DFT results

Crystal	Space group	Functional	ε∞ (HSE06)
CdAlAsSe	Pmm2	HSE06, on the structure from r2SCAN+rVV10	7.30